Simulation summary

Within DFT-r2SCAN, a self-trapped hole (STH) in Cu6As4S9 (P1) (remark: no self-trapped carrier was found) is found to have a polaron self-trapping energy of 0.00 eV.

Within DFT-r2SCAN, HfCoZn (Cmcm) is found to have a single-crystal elastic constant C44 of 77.5 GPa, a single-crystal elastic constant C55 of 118 GPa and a single-crystal elastic constant C66 of 72.6 GPa.

Within DFT-r2SCAN, EuBS3O12 (C2/c) is found to have a distance to the convex hull of 0.0 meV atom⁻¹, an E_coh of 4.91 eV atom⁻¹ and a density ρ of 3.43 g/cm3.

Zn2MnO4 (P4322) (temp. 600 K) was studied in r2SCAN+U, where its a-axis lattice thermal conductivity of a single 100 nm grain equals 3.3 W m⁻¹ K⁻¹, its grain-interior phonon thermal conductivity parallel to b at 100 nm grain size equals 3.3 W m⁻¹ K⁻¹ and its c-axis lattice thermal conductivity of a single 100 nm grain equals 3.5 W m⁻¹ K⁻¹.

Within r2SCAN+rVV10, ZrTeSeS (P21/m) is found to have a calculated band gap with SOC of 0.00 eV.

The point defect Mn(Zr) in glassy Zr–Al–O (18.2 at.% Zr, 18.2 at.% Al and 63.6 at.% O) (average over sites) was studied in DFT-HSE06 (remark: this method missed its lab check; a learned potential made the glass; often inside a band), where its vertical transition level (-1 → 0) relative to the valence band maximum equals 0.18 eV and its E_c − E_vert(-1→0) equals 5.04 eV.

SrAl2Se4 (Cccm) was studied in r2SCAN+rVV10, where its electron effective mass along a equals 0.42 m_0, its conduction-band effective mass along c equals 0.49 m_0 and its m_e* along b equals 1.2 m_0.

LaCuAl6 (P4/mmm) was studied in DFT-r2SCAN, where its average interband ε₂ between 800 and 2500 nm equals 41.

Mn2Fe2Co (Fmmm) was studied in MEAM (force field), where its lowest optical phonon frequency at Γ (imaginary shown as negative) equals 50.23 1/cm.

The point defect Cl(O) in InGa3O6 (P-1) (on the 2i (0.24, 0.32, 0.4) site) was studied in DFT-HSE06 (remark: further charges may be stable), where its (+/0) donor level above the valence band equals 3.73 eV and its donor ionization energy (+/0) equals 0.03 eV.

La3Cu2 (Fmmm) was studied in DFT-HSE06, where its volume equals 27.9 Å3/atom.

the Al0.625Ga0.375As0.1875P0.8125/AlP heterojunction, strained to Al0.75Ga0.25P (001) was studied in HSE06 with spin–orbit coupling, where its E_c(second layer) - E_c(first layer) equals -0.225 eV, its E_v(first layer) - E_v(second layer) equals 0.386 eV, its calculated band gap of the first layer equals 2.08 eV and its calculated band gap of the second layer equals 2.24 eV.

Within r2SCANh, Cd3ZnS2Te2 (P3m1) (at 1.5 GPa) is found to have a calculated energy gap of 1.08 eV.

Within r2SCAN+U, KNpF6 (P-31c) is found to have a distance to the convex hull of 5 meV atom⁻¹ and a density ρ of 4.04 g/cm3.

Co(BF4)F (C2/c) was studied in r2SCAN+U, where its E_f equals -2.75 eV atom⁻¹.

Within DFT-r2SCAN, SrLaON (R3m) (temp. 600 K) is found to have a κ_lat of 2.8 W m⁻¹ K⁻¹, a κ_L (isotopically pure) of 2.8 W m⁻¹ K⁻¹, a lattice thermal conductivity of a polycrystal with 100 nm grains of 2.3 W m⁻¹ K⁻¹, a phonon thermal diffusivity of 1.3 mm²/s, a C_V/V of 2.22 MJ/(m³ K) and a heat-capacity-weighted phonon–phonon linewidth in per cent of frequency of 7.9.

the Si(100) [Fd-3m]/Bi2TeO5(100) [Aem2] heterojunction was studied in r2SCAN+rVV10 with HSE06 band edges, where its E_v(film) - E_v(substrate) equals 1.02 eV and its E_c(film) - E_c(substrate) equals -0.951 eV.

As4TeS5 (Cm) was studied in MGGAC (remark: doubtful), where its average electron effective mass equals 0.51 m_0.

ZnMo2O4 (P-1) was studied in r2SCAN+U, where its single-crystal elastic constant C11 equals 274 GPa, its single-crystal elastic constant C12 equals 92.3 GPa, its single-crystal elastic constant C13 equals 98.7 GPa, its single-crystal elastic constant C22 equals 216 GPa, its single-crystal elastic constant C23 equals 157 GPa and its single-crystal elastic constant C33 equals 242 GPa.

Within HSE06 with spin–orbit coupling, conduction-band electrons in BaGa2H2 (P-3m1) is found to have a Seebeck coefficient at 300 K and a carrier concentration of 1e+18 cm⁻³ of -20 μV K⁻¹, a Seebeck coefficient at 300 K and a carrier concentration of 1e+19 cm⁻³ of -21 μV K⁻¹, a Seebeck coefficient at 300 K and a carrier concentration of 1e+20 cm⁻³ of -34 μV K⁻¹ and a Seebeck coefficient at 300 K and a carrier concentration of 1e+21 cm⁻³ of -21 μV K⁻¹.

Ta2Mo2CoIrRh2 (Pmmm) (periodic 1/1 multilayer) was studied in DFT-PBEsol, where its elastic Debye temperature θ_D equals 391.1 K.

La3Ni4P4 (Immm) was studied in DFT-r2SCAN, where its G equals 70 GPa and its Young's modulus (Y) equals 177 GPa.

a film of Sb(0001) [R-3m] on ZnSiN2(010) [Pna21] was studied in r2SCAN+rVV10 (remark: this method failed a lab check: work of separation), where its work of interfacial separation equals 0.573 J/m².

Within r2SCAN+U, Fe2O(CO3)2 (P321) is found to have a V_zz(C) of 2.71 ×10²¹ V/m² and a (V_xx − V_yy)/V_zz at the C site of 0.05.

Within DFT-r2SCAN, Zr3Ga4 (Immm) ((001)-plane biaxial strain: +1%) is found to have a volume of 18.9 Å3/atom.

In2NP (P3m1) ((0001)-plane biaxial strain: +1.5%) was studied in DFT-PBEsol, where its lowest optical phonon frequency at Γ (imaginary shown as negative) equals 40.89 1/cm.

Mn5P4 (I4/m) was studied in DFT-r2SCAN, where its occupation n_3d per Mn atom equals 5.7, its centroid of the occupied Mn 3d PDOS (E_F = 0) equals -3.27 eV, its occupation n_3p per P atom equals 3.9 and its centroid of the occupied P 3p PDOS (E_F = 0) equals -4.07 eV.

CaCoRuSi2 (Cmme) was studied in DFT-r2SCAN, where its magnetic moment equals 0.00 μB/atom.

Within DFT-r2SCAN, LaPdIn2 (Cmcm) is found to have a La 5d contribution to N(E_F) in states per eV per La atom of 1.27, a La 4f contribution to N(E_F) in states per eV per La atom of 0.081, a Pd 4d contribution to N(E_F) in states per eV per Pd atom of 0.17, an In 5s contribution to N(E_F) in states per eV per In atom of 0.081 and an In 5p contribution to N(E_F) in states per eV per In atom of 0.60.

Within HISS, a neutral Ni interstitial in ZrNiSi (Pnma) (24-atom cell) (remark: doubtful: the average over energy may be far from the value at the Fermi level itself, and can even change the other way) is found to have a N(E) within ~0.4 eV of E_F of 0.270 states/eV per atom.

Within DFT (LDA), the point defect Hg(In) in Ca5In2 (C2/c) (1/8 substitution) (remark: doubtful: it includes the strain energy of another functional's geometry) is found to have a substitution energy E_sub of 0.02 eV.

HfMoS4 (R3m) was studied in rVV10, where its N(E) within ~0.2 eV of E_F equals 0.231 states/eV per atom, its arithmetic mean of the Voigt and Reuss shear moduli equals 25.43 GPa, its aggregate Young's modulus Y (VRH) equals 65.29 GPa, its elastic stiffness constant C11 equals 160.8 GPa, its elastic stiffness constant C12 equals 64.28 GPa and its elastic stiffness constant C13 equals 11.75 GPa.